According to r2SCAN meta-GGA, Rh4SrAs3 in P4/mmm, #123 has an energy above the convex hull of 0.0 meV atom⁻¹, a crystal binding energy relative to isolated atoms of 4.78 eV atom⁻¹, a DOS at the Fermi level of 0.36 per eV per atom, a bare Sommerfeld coefficient of 6.80 mJ/(mol K²) and a calculated density of 8.28 g/cm^3. At the PBEsol+DMFT level, NbZr4N4 in I4/m, #87 shows an electronic specific-heat coefficient γ of 8.127 mJ/(mol K²). According to r2SCAN meta-GGA, Ni7MnAs2Te2 in I4/mmm, #139 has an energy above the convex hull of 81 meV atom⁻¹, a crystal binding energy relative to isolated atoms of 4.02 eV atom⁻¹, a DOS at the Fermi level of 0.47 per eV per atom, a bare Sommerfeld coefficient of 13.2 mJ/(mol K²), a calculated density of 7.88 g/cm^3 and a formation energy E_f calculated with spin–orbit coupling (SOC) of -0.180 eV atom⁻¹. According to DFT (PBEsol), AuCaP in P63/mmc, #194 has an entropy at 298.15 K of 109.80 J/(mol K). At the r2SCAN meta-GGA level, PdLaAs2 in Cmcm, #63 shows an energy above the convex hull of 65 meV atom⁻¹, a crystal binding energy relative to isolated atoms of 4.50 eV atom⁻¹, a DOS at the Fermi level of 0.40 per eV per atom, a bare Sommerfeld coefficient of 3.80 mJ/(mol K²) and a calculated density of 7.56 g/cm^3. Measurements on PdAsSe (kalungaite, Pa-3) find a density of 7.59 g/cm³ (calculated from X-ray cell, natural mineral). According to r2SCAN meta-GGA, PdAsSe in Pca21, #29 has an energy above the convex hull of 0.0 meV atom⁻¹, a crystal binding energy relative to isolated atoms of 3.55 eV atom⁻¹, a DOS at the Fermi level of 0.55 per eV per atom, a bare Sommerfeld coefficient of 3.87 mJ/(mol K²) and a calculated density of 7.46 g/cm^3. According to r2SCAN+rVV10, BaAt3 in P21/m, #11 has an energy above the convex hull of 4 meV atom⁻¹, a DOS at the Fermi level of 0.12 per eV per atom, a bare Sommerfeld coefficient of 1.08 mJ/(mol K²), a calculated density of 6.84 g/cm^3 and a formation energy E_f calculated with spin–orbit coupling (SOC) of -1.259 eV atom⁻¹. At the r2SCAN meta-GGA level, Y3BS2 in Fddd shows an energy above the convex hull of 23 meV atom⁻¹, a crystal binding energy relative to isolated atoms of 5.79 eV atom⁻¹, a DOS at the Fermi level of 0.19 per eV per atom, a bare Sommerfeld coefficient of 2.70 mJ/(mol K²) and a calculated density of 4.53 g/cm^3. According to r2SCAN+rVV10, NaBC6H3F5 in P21 has a constant-volume heat capacity at 50 K of 45 J/(mol K), a constant-volume heat capacity at 100 K of 91 J/(mol K), a constant-volume heat capacity at 200 K of 158 J/(mol K), a constant-volume heat capacity at 298 K of 206 J/(mol K), a constant-volume heat capacity at 600 K of 296 J/(mol K) and a constant-volume heat capacity at 1000 K of 347 J/(mol K). At the PBEsol+DMFT level, Ta3Fe3Ni3Al2Ga in Imm2 shows an electronic specific-heat coefficient γ of 43.91 mJ/(mol K²). In experiments on Li2IrSi3 (trigonal, P31c), the Sommerfeld coefficient is 5.298 mJ/(mol K²) (specific heat). According to r2SCAN meta-GGA, Li2IrSi3 in P63/mmc has a superconducting energy gap of 0.35 meV, a relative spread of SC gap values of 52 %, a London penetration depth λ_L of 58 nm, a SC coherence length (ξ) of 250 nm, an electronic heat capacity coefficient renormalised by electron-phonon coupling of 5.3 mJ/(K² mol of formula units) and a total DOS at the Fermi level (both spins) of 0.25 per eV per atom. According to r2SCAN meta-GGA, Mn3Co in P4/mmm has an energy above the convex hull of 73 meV atom⁻¹, a crystal binding energy relative to isolated atoms of 3.70 eV atom⁻¹, a DOS at the Fermi level of 0.67 per eV per atom, a bare Sommerfeld coefficient of 6.32 mJ/(mol K²) and a calculated density of 7.19 g/cm^3. At the r2SCAN meta-GGA level, Rh3RuLa2Ge4 in P-4m2, #115 shows an energy above the convex hull of 0.0 meV atom⁻¹, a crystal binding energy relative to isolated atoms of 5.52 eV atom⁻¹, a DOS at the Fermi level of 0.38 per eV per atom, a bare Sommerfeld coefficient of 8.9 mJ/(mol K²) and a calculated density of 8.69 g/cm^3. According to r2SCAN meta-GGA, Zn6Y2Sr in P6/mmm, #191 has an energy above the convex hull of 65 meV atom⁻¹, a crystal binding energy relative to isolated atoms of 2.43 eV atom⁻¹, a DOS at the Fermi level of 0.81 per eV per atom, a bare Sommerfeld coefficient of 17.19 mJ/(mol K²) and a calculated density of 5.72 g/cm^3. At the r2SCAN meta-GGA level, SrN in C2/m, #12 shows a constant-volume heat capacity at 50 K of 11.0 J/(mol K), a constant-volume heat capacity at 100 K of 25.8 J/(mol K), a constant-volume heat capacity at 200 K of 39.0 J/(mol K), a constant-volume heat capacity at 298 K of 43.4 J/(mol K), a constant-volume heat capacity at 600 K of 47.4 J/(mol K) and a constant-volume heat capacity at 1000 K of 48.8 J/(mol K). At the PET-OMAD-S (machine-learned potential) level, AlSc3B8 in P6/mmm, #191 shows a linear CTE α_avg (300 K) of 7.984 ppm/K, a Grüneisen γ(300 K) of 1.492, a molar heat capacity at constant pressure and 300 K of 193.0 J/(mol K) and an entropy at 298.15 K of 135.8 J/(mol K).